With r²SCAN, we obtain for TaNb (space group P4/nmm) a Debye characteristic temperature from elastic data of 243.8 K. Experiment gives Nb0.5Ta0.5 (alloy, Im-3m) a Debye temperature of 261 K.

With PBEsol, we obtain for LuScGa2O6 (space group #164) a Debye characteristic temperature from elastic data of 524.8 K.

With PBEsol, we obtain for Ga3AlP4 (space group P3m1) a Debye characteristic temperature from elastic data of 446.1 K.

With PBEsol, we obtain for TaVC (space group #156) a Debye characteristic temperature from elastic data of 489.3 K.

With PBEsol, we obtain for TaNbMo2 (space group Fm-3m) a Debye characteristic temperature from elastic data of 358.1 K.

Calculations on TaMo2B6 (space group R-3m) with PET-OMAD-S (machine-learned potential) yield a Debye characteristic temperature from elastic data of 694.8 K.

Calculations on TaW2Mo (space group #216) with PBEsol yield a Debye characteristic temperature from elastic data of 365.1 K.

Calculations on ordered Sc0.75In0.25N (space group #221) with PET-OMAD-S (machine-learned potential) yield a Debye characteristic temperature from elastic data of 727.0 K.

Calculations on 2H-Si0.5Ge0.5 with PBEsol yield a Debye characteristic temperature from elastic data of 453.7 K.

With r²SCAN, we obtain for TaW2 (space group #139) a Debye characteristic temperature from elastic data of 340.0 K.

Calculations on KNaTe (space group #129) with r2SCAN+D3(BJ) yield a Debye characteristic temperature from elastic data of 189.9 K.

With PBEsol, we obtain for TiRhAl2 (space group #123) a Debye characteristic temperature from elastic data of 469.9 K.